At the r²SCAN level, trigonal Li4Ti11B6O12 (P31m, no. 157) shows a volume of the conventional unit cell (33 atoms) of 296.7 Å³.
According to PBE, monoclinic TiW7 (P2/m, no. 10) has a volume of the conventional unit cell of 128.5 Å³ and a number of atoms in the cell of 8.
According to r2SCAN+rVV10, trigonal Nb3SIBr3Cl3 (P3m1, no. 156) has a volume of the conventional unit cell (Z = 1) of 275.2 Å³.
At the PBEsol level, tetragonal FeCuAl (P4/nmm, no. 129) shows a volume of the conventional unit cell of 71.53 Å³ and a number of formula units Z of 2.
At the PBEsol level, tetragonal Pb2ZrSnO6 (I4mm, no. 107) shows a volume of the conventional unit cell of 281.0 Å³, a number of formula units Z of 2 and a volume per atom of 14.05 Å³.
According to PBEsol, rhombohedral TiMo3 (R-3m, no. 166) has a volume of the conventional unit cell (hexagonal axes, 12 atoms) of 183.3 Å³.
According to PBEsol, hexagonal Gd3Pt2In3 (P-62m, no. 189) has a volume of the conventional unit cell of 184.6 Å³ and a number of formula units Z of 1.
At the r²SCAN level, rhombohedral ordered Cd0.75Hg0.25Se (R3m, no. 160) shows a volume of the conventional unit cell (hexagonal axes) of 696.5 Å³ and a number of atoms in the cell of 24.
At the LDA level, trigonal Zn4SSe2Te (P3m1, no. 156) shows a volume of the conventional unit cell of 181.8 Å³ and a number of formula units Z of 1.
At the PBEsol level, rhombohedral V4Cr (R-3m, no. 166) shows a volume of the conventional unit cell (hexagonal axes) of 189.3 Å³ and a number of formula units Z of 3.
At the r2SCAN+D3(BJ) level, hexagonal LaC8 (P6/mmm, no. 191) shows a volume of the conventional unit cell of 101.1 Å³ and a number of formula units Z of 1.
At the PBEsol level, trigonal NiGe4 (P3121, no. 152) shows a volume of the conventional unit cell of 245.4 Å³ and a number of formula units Z of 3.
At the r²SCAN level, MgHg4Se3STe (C2221) shows a volume of the conventional unit cell of 1169 Å³ and a number of formula units Z of 4.
At the r²SCAN level, ErZn5 (P6/mmm) shows a volume of the conventional unit cell (Z = 1) of 99.23 Å³.
According to HSE06, Nb2Mn3Al (P63/mmc) (remark: doubtful) has a volume of the conventional unit cell of 197.5 Å³ and a number of atoms in the cell of 12.
At the PBE level, BaNCSCl (P21/m) shows a volume of the conventional unit cell of 244.0 Å³, a number of atoms in the cell of 10 and a volume per atom of 24.40 Å³.